DFT results

Q: What does r2SCAN+rVV10 give for HgTiS2 in R-3m?
A: The volume of the conventional unit cell (hexagonal axes) is 262.3 Å³ and the number of formula units Z is 3.

Task: estimate the r2SCAN result for NiMo2 in P-3m1.
Answer: volume of the conventional unit cell 42.53 Å³, number of atoms in the cell 3 and volume per atom 14.18 Å³

Task: estimate the BEEF-vdW result for In2SbAs in P-6m2.
Answer: volume of the conventional unit cell 330.1 Å³ and number of formula units Z 3

Task: estimate the PET-OMat-S (machine-learned potential) result for Au6SnSb in Fm-3m.
Answer: volume of the conventional unit cell 634.8 Å³ and number of atoms in the cell 32

Q: What does SCAN+rVV10 give for IrCu3 in Pm-3m?
A: The volume of the conventional unit cell is 47.39 Å³, the number of atoms in the cell is 4 and the volume per atom is 11.85 Å³.

Task: estimate the PBE+D3(BJ) result for In4Sb3As in P-43m.
Answer: volume of the conventional unit cell 270.1 Å³ and number of formula units Z 1

Task: estimate the r2SCAN result for Fe3Al9Si in P63/mmc.
Answer: volume of the conventional unit cell (Z = 2) 357.2 Å³

Q: What does MACE-MPA-0 (machine-learned potential) give for Pt2CoNi5 in Immm?
A: The volume of the conventional unit cell is 197.8 Å³ and the number of formula units Z is 2.